Calculated properties

compound & symmetry & system & method & remark & result \\
\hline
VMn$_{6}$Ge & P4/mmm & - & r2SCAN+SOC & - & orbital moments (spins along c, V) -0.023 μB; orbital moments (spins along a, V) -0.023 μB \\
HfZrO$_{4}$ & I4$_{1}$md & (101) surface plane, terminated by 2 O, with 2 O and HfZr$_{3}$ beneath, from the bulk band edges & HSE06 & - & surface ionization energy 8.2 eV \\
Ca$_{3}$W$_{2}$Si$_{3}$O$_{12}$ & Ia$\bar{3}$d & - & r2SCAN+U & - & field gradient Vzz (Si) -1.54 ×10²¹ V/m²; field gradient's asymmetry (Si) 0.00; field gradient Vzz (O) 6.61 ×10²¹ V/m²; field gradient's asymmetry (O) 0.54; quadrupole coupling size (O) 4.09 MHz; highest NQR line (O) 1.17 MHz \\
LiCaAlN$_{2}$ & P2$_{1}$/c & - & r²SCAN & - & nearest neighbours (Al–N) 1.91 Å; nearest neighbours (Li–N) 2.04 Å; nearest neighbours (Ca–N) 2.40 Å \\
V4Pt5Zn & P4/mmm & - & r²SCAN & - & nearest neighbours (V–Pt) 2.68 Å; nearest neighbours (Pt–Zn) 2.70 Å \\
V$_{5}$O$_{12}$ & C2 & - & r2SCAN+U & - & energy above hull 50 meV/atom; density 3.13 g/cm³ \\
MoP(10$\bar{1}$0) on Bi$_{4}$Si$_{3}$O$_{12}$(100) & - & - & r2SCAN+rVV10 & - & shortest distance across 1.62 Å; interface dipole 0.86 eV \\
NaVO$_{2}$(IO$_{3}$)$_{2}$·H$_{2}$O & P2$_{1}$ & - & r2SCAN+rVV10 & - & field gradient Vzz (Na) 0.31 ×10²¹ V/m²; field gradient's asymmetry (Na) 0.68; quadrupole coupling size (Na) 0.769 MHz; highest NQR line (Na) 0.413 MHz; field gradient Vzz (V) 4.63 ×10²¹ V/m²; field gradient's asymmetry (V) 0.70 \\
SrBiAuTe$_{3}$ & P2$_{1}$/m & - & r2SCAN+rVV10 & - & quadrupole coupling size (Bi) 129 MHz; highest NQR line (Bi) 21.4 MHz \\
Ga$_{3}$AlN$_{2}$As$_{2}$ & Cm & (010) surface plane, 8.9 Å thick film & r²SCAN & - & surface ionization energy 4.8 eV \\
Cs$_{2}$RbYCl$_{6}$ & Fm$\bar{3}$m & (331) surface plane & r²SCAN & perhaps lowered by a distortion & surface energy 0.2 J/m² \\
KHf$_{7}$TaC$_{2}$N$_{8}$ & Pm & without spin polarization & r²SCAN & - & energy of formation -1.6 eV per atom \\
CsAtF$_{2}$ & R$\bar{3}$m & - & r²SCAN & elastically unstable & density 4.66 g/cm³ \\
Ca$_{3}$SiO(110) grown on HfSiO$_{4}$(100) & - & - & r2SCAN+rVV10 with HSE06 band edges & - & valence offset (film less substrate) 5.44 eV; conduction offset (film less substrate) -1.29 eV \\
Bi3Sb5Te2Se7S3 & P21/m & (001) surface & r2SCAN+rVV10 & - & surface energy 0.1 J/m² \\
2H-SnS$_{2}$ & - & - & r2SCAN+rVV10 & - & thermal pressure at 300 K (a) 1.6 MPa/K; thermal pressure at 300 K (b) 1.6 MPa/K; thermal pressure at 300 K (c) 0.63 MPa/K \\
SrAu & Cmcm & - & r²SCAN & - & calculated band gap with spin-orbit coupling 0.00 eV \\
PbSe2 & I4/mcm & - & GFN1-xTB (tight binding) & - & lowest optical phonon at the zone centre (negative if imaginary) 34.77 cm⁻¹ \\
SiGe & F-43m & P migration by the interstitial mechanism, ordered zinc-blende, charge -1 & r²SCAN & - & migration barrier (in all three dimensions) 0.67 eV \\
Fm-3m MgS(100) on P-3m1 Tm2O2S(01-11) & - & - & r2SCAN+rVV10 & - & work of separation 1.19 J/m²; shortest distance across 2.04 Å; interface dipole 0.0977 eV \\
NaTlMg6Se2S6 & Fm-3m & - & r²SCAN & - & net moment 0.0 μB per atom \\
K2GaSbBr6 & R3 & - & r2SCAN+rVV10 & - & electron density of states mass 1.1 m_e; effective density of conduction states at 300 K 2.9e+19 per cm³; distance to the next conduction band 0.00 eV; hole mass 0.17 m_e; hole density of states mass 0.16 m_e; effective density of valence states at 300 K 1.6e+18 per cm³ \\
YScAu$_{4}$ & P4/mmm & - & r²SCAN & - & superconducting temperature at other mu star (0.10) 0.00 K; superconducting temperature at other mu star (0.16) 0.00 K \\
chalcopyrite MgSnAs$_{2}$ & - & interstitial tin & r2SCAN+rVV10 with HSE06 band edges & further charges may be stable & unpaired electrons (charge +2) 0.00; unpaired electrons (charge +1) 1; unpaired electrons (charge 0) 0.00 \\